First-principles data

NbIr (P4/mmm) by DFT (LDA) → conventional cell volume (2 atoms) 30.58 Å³